DFT results

With r2SCAN meta-GGA, we obtain for a neutral Sn-site vacancy in ZrIrSn (space group No. 190) (Sn-rich conditions) an E_f of 2.75 eV.

With r2SCAN meta-GGA, we obtain for Fe3Ni3P2 (space group No. 5) a Fe 3d orbital occupancy per atom of 6.7, a centre of gravity of the occupied Fe 3d states with respect to the Fermi energy of -2.84 eV, a Ni 3d orbital occupancy per atom of 8.9, a centre of gravity of the occupied Ni 3d states with respect to the Fermi energy of -2.40 eV, a P 3p orbital occupancy per atom of 3.9 and a centre of gravity of the occupied P 3p states with respect to the Fermi energy of -5.91 eV.

Calculations on Mg2ZrTiIr2Zn2 (space group No. 115) with r2SCAN meta-GGA yield a calculated density of 9.139 g/cm³, a mean nearest-neighbour (NN) spacing of 2.712 Å, a lattice constant a of 4.470 Å, a unit-cell edge length c of 6.391 Å and a mean distance between the zirconium site and the 8 closest atoms of 2.812 Å.

Calculations on TiMn2P12 (space group C2/c) with r2SCAN meta-GGA yield a Bader partial charge averaged over Ti sites of 1.57 e, a Bader partial charge averaged over Mn sites of 0.58 e and a Bader partial charge averaged over P sites of -0.23 e.

With r2SCAN meta-GGA, we obtain for Si3C2 (space group Cm) (+1.6% biaxial strain in the (001) plane, other dimensions held) a lowest Γ-point phonon frequency excluding acoustic modes (imaginary reported as negative) of 166.3 cm^-1.

Calculations on bromine (Br) (space group No. 166) with mBEEF yield a calculated band gap of 1.61 eV.

With r2SCAN meta-GGA, we obtain for Dy2OS2 (space group No. 62) (calculated at 300 K) a median speed of heat-carrying phonons along the highest-κ direction of 1.8 km/s and a median phonon lifetime (heat-carrying modes, κ_max direction) of 10 ps.

Calculations on C2/m CuAl(001) on P4/nmm ThOS(001) with r2SCAN+rVV10 (remark: this method failed a lab check: work of separation) yield an ideal work of separation of 1.16 J/m2.

With r2SCAN with HSE06 band edges, we obtain for substitutional Cd on the Ag site in RbAg3S2 (space group No. 12) (4i, frac. coords. 0.4 0 0.35, growth conditions minimizing the defect's E_form) a formation energy (charge +1, Fermi level at VBM) of -0.19 eV, a formation energy (charge 0, Fermi level at VBM) of 0.93 eV and a formation energy (charge -1, Fermi level at VBM) of 2.59 eV.

With r2SCAN+U, we obtain for CuCd2F6 (space group No. 136) a Cu 3d orbital occupancy per atom of 9.1, a normalized first moment of the occupied Cu 3d projected density of states about the VBM of -2.89 eV, a Cd 4d orbital occupancy per atom of 9.9, a normalized first moment of the occupied Cd 4d projected density of states about the VBM of -5.63 eV, a F 2p orbital occupancy per atom of 5.8 and a normalized first moment of the occupied F 2p projected density of states about the VBM of -2.81 eV.

With RS-DDH, we obtain for BaSr2TiSn2O9 (space group No. 156) a calculated band gap of 5.21 eV.

Calculations on LiCaSb (space group Pnma) with r2SCAN meta-GGA yield a total magnetic moment per atom of 0.00 Bohr magnetons per atom.

With PBEsol+DMFT, we obtain for Pt3Pd (space group I4/mmm) (-1.5% biaxial strain in the (001) plane) a highest long-lived on-site d-electron moment in the paramagnetic (PM) phase of 0.080 μ_B, a maximum instantaneous local moment of a d shell of 0.789 μ_B and a quasiparticle mass renormalisation of 1.029.

Calculations on Ba3Ge6O12N2 (space group No. 147) (calculated at 600 K) with r2SCAN meta-GGA yield a grain-interior phonon thermal conductivity parallel to a at 100 nm grain size of 1.2 W/(m·K), an intragrain lattice thermal conductivity along b for a grain size of 100 nm of 1.2 W/(m·K) and a lattice contribution to the thermal conductivity along c within one grain of size 100 nm of 0.70 W/(m·K).

With vdW-DF-cx, we obtain for BeBr2 (space group Ibam) a formation enthalpy of -1.02 eV/atom. In experiments on BeBr2 (Ibam), the formation enthalpy is -369.7 kJ/mol (298 K).

Calculations on ordered Ba1.5Sr1.5Ga2 (space group No. 38) with r2SCAN meta-GGA yield a resistivity × MFP, worst axis of 58.0 ×10⁻¹⁶ Ω m² and a spin polarization of the current of 22 %.